Calculated properties

formula	space group	theory	result
Ru5Ni	P-3m1	WC	unit cell volume 157.0 Å³; number of formula units Z 2; volume per atom 13.08 Å³
V$_2$PdNi$_3$	P4/mmm	r²SCAN	unit cell volume 72.00 Å³; number of formula units Z 1
NpRh$_2$Si$_2$	I4/mmm	SevenNet-l3i5 (machine-learned potential)	unit cell volume 163.7 Å³; number of atoms in the cell 10
Sr$_{15}$GeO$_{16}$	R3m	r²SCAN	unit cell volume (hexagonal axes) 1644 Å³; number of atoms in the cell 96
Zr$_6$C$_2$O	P-31m	HSE	unit cell volume 150.9 Å³; number of formula units Z 1
La$_2$RuAlO$_6$	P4/mmm	SevenNet-l3i5 (machine-learned potential)	unit cell volume 119.2 Å³; number of atoms in the cell 10
Cs$_2$AgRhF$_6$	Fm-3m	WC	unit cell volume (Z = 4) 663.1 Å³; volume per atom 16.58 Å³
Ti$_2$WGe$_2$	Immm	r²SCAN	unit cell volume 161.8 Å³; number of formula units Z 2
Cu$_2$Si$_3$P$_5$	Imm2	r²SCAN	unit cell volume 354.2 Å³; number of formula units Z 2
Y$_2$PdCu$_3$Ga$_4$	P-4m2	GGA-PBEsol	unit cell volume (Z = 1) 167.6 Å³; volume per atom 16.76 Å³
GeSe2	P3121	PET-MAD-S 1.6 (machine-learned potential)	unit cell volume 245.8 Å³; number of atoms in the cell 9
BaFeTaO5	R-3m	r2SCAN+U	unit cell volume (hexagonal axes) 1208 Å³; number of atoms in the cell 96
Bi$_2$RuAlO$_6$	P4/mmm	vdW-DF-cx	unit cell volume 115.8 Å³; number of atoms in the cell 10
Ba$_5$Sc$_4$O$_{11}$	I4/mmm	r²SCAN	unit cell volume (40 atoms) 651.2 Å³
Hf$_2$SiGeO$_8$	C222	SCAN+rVV10	unit cell volume (24 atoms) 276.8 Å³; volume per atom 11.53 Å³
In$_3$AlGa$_2$As$_3$Sb$_3$	P31m	r²SCAN	unit cell volume 345.2 Å³; number of atoms in the cell 12